DFT results

| compound | space group | system | theory | result |
|---|---|---|---|---|
| Gd$_2$ZrO$_5$ | Cmcm, No. 63 | at 300 K | DFT (r2SCAN) | cubic forces at classical thermal displacements percent of harmonic 14; four phonon percent of heat carrying phonons scattering 6; tunnelling percent of conductivity 4 |
| apatite-type Sr$_5$(PO$_4$)$_3$Cl | - | at 300 K | DFT (r2SCAN) | cubic forces at classical thermal displacements percent of harmonic 14 |
| PdSiSeS$_2$ | C2/m, No. 12 | at 300 K | r²SCAN+rVV10 | cubic forces at classical thermal displacements percent of harmonic 17; four phonon percent of heat carrying phonons scattering 9; tunnelling percent of conductivity 1 |
| RbDyS2 | R-3m | at 300 K | r²SCAN+rVV10 | cubic forces at classical thermal displacements percent of harmonic 20; four phonon percent of heat carrying phonons scattering 11; tunnelling percent of conductivity 2 |
| 4H-BaRuO$_3$ | - | at 600 K | DFT (r2SCAN) | cubic forces at classical thermal displacements percent of harmonic 27; four phonon percent of heat carrying phonons scattering 19; tunnelling percent of conductivity 23 |
| Cd$_2$OS | Cm, No. 8 | at 300 K | DFT (r2SCAN) | cubic forces at classical thermal displacements percent of harmonic 25; four phonon percent of heat carrying phonons scattering 17; tunnelling percent of conductivity 3 |
| Mg$_3$Nb$_2$O$_8$ | C2/m, No. 12 | at 600 K | DFT (r2SCAN) | cubic forces at classical thermal displacements percent of harmonic 21; four phonon percent of heat carrying phonons scattering 6; tunnelling percent of conductivity 13 |
| Pr$_3$Sb$_5$O$_{12}$ | I$\bar{4}$3m, No. 217 | at 300 K | DFT (r2SCAN) | cubic forces at classical thermal displacements percent of harmonic 16; four phonon percent of heat carrying phonons scattering 17; tunnelling percent of conductivity 33 |
| wadsleyite-type Zn$_2$SiO$_4$ | - | at 600 K | DFT (r2SCAN) | cubic forces at classical thermal displacements percent of harmonic 20; four phonon percent of heat carrying phonons scattering 17; tunnelling percent of conductivity 35 |
| RuAsP | P2/m, No. 10 | at 600 K | DFT (r2SCAN) | cubic forces at classical thermal displacements percent of harmonic 16; four phonon percent of heat carrying phonons scattering 6; tunnelling percent of conductivity 1 |
| GaMoO4 | I41md | at 300 K | r²SCAN+U | cubic forces at classical thermal displacements percent of harmonic 14; four phonon percent of heat carrying phonons scattering 4; tunnelling percent of conductivity 4 |
| Ag$_2$AlBS$_4$ | I$\bar{4}$, No. 82 | at 300 K | DFT (r2SCAN) | cubic forces at classical thermal displacements percent of harmonic 18; four phonon percent of heat carrying phonons scattering 28; tunnelling percent of conductivity 15 |
| Pr$_3$WO$_6$(BO$_3$) | P6$_3$, No. 173 | at 600 K | DFT (r2SCAN) | cubic forces at classical thermal displacements percent of harmonic 20; four phonon percent of heat carrying phonons scattering 15; tunnelling percent of conductivity 38 |
| NaLiNi(PO$_4$)F | P2$_1$/c, No. 14 | at 300 K | r²SCAN+U | cubic forces at classical thermal displacements percent of harmonic 15; four phonon percent of heat carrying phonons scattering 18; tunnelling percent of conductivity 25 |
| MnHfSnO6 | P42nm | at 600 K | r²SCAN+U | cubic forces at classical thermal displacements percent of harmonic 19; four phonon percent of heat carrying phonons scattering 7; tunnelling percent of conductivity 9 |
| GdLu$_3$S$_6$ | P2$_1$/m, No. 11 | at 600 K | DFT (r2SCAN) | cubic forces at classical thermal displacements percent of harmonic 23; four phonon percent of heat carrying phonons scattering 10; tunnelling percent of conductivity 15 |
| MgTiIr$_2$ | Fm$\bar{3}$m, No. 225 | at 300 K | DFT (r2SCAN) | cubic forces at classical thermal displacements percent of harmonic 10; four phonon percent of heat carrying phonons scattering 5; tunnelling percent of conductivity 0.00 |
| Ba$_2$Cu(BO$_3$)$_2$ | C2/m, No. 12 | at 300 K | DFT (r2SCAN) | cubic forces at classical thermal displacements percent of harmonic 15; four phonon percent of heat carrying phonons scattering 17; tunnelling percent of conductivity 7 |
| CdInPS | R3m | at 300 K | r²SCAN+rVV10 | cubic forces at classical thermal displacements percent of harmonic 20; four phonon percent of heat carrying phonons scattering 27; tunnelling percent of conductivity 0.00 |
| MnV$_3$S$_8$ | P6$_3$mc, No. 186 | at 600 K | DFT (r2SCAN) | cubic forces at classical thermal displacements percent of harmonic 26; four phonon percent of heat carrying phonons scattering 10; tunnelling percent of conductivity 15 |
| GaSbO$_4$ | P2$_1$/c, No. 14 | at 300 K | DFT (r2SCAN) | cubic forces at classical thermal displacements percent of harmonic 12; four phonon percent of heat carrying phonons scattering 5; tunnelling percent of conductivity 2 |
| CaAl2As2 | R-3m | at 300 K | DFT (r2SCAN) | cubic forces at classical thermal displacements percent of harmonic 19; four phonon percent of heat carrying phonons scattering 8; tunnelling percent of conductivity 1 |
| Hf$_3$Ni$_4$Bi$_2$Sb$_2$ | I$\bar{4}$2m, No. 121 | at 300 K | DFT (r2SCAN) | cubic forces at classical thermal displacements percent of harmonic 13; four phonon percent of heat carrying phonons scattering 3; tunnelling percent of conductivity 2 |
| AgCrTiS4 | I212121 | at 300 K | DFT (r2SCAN) | cubic forces at classical thermal displacements percent of harmonic 19; four phonon percent of heat carrying phonons scattering 12; tunnelling percent of conductivity 14 |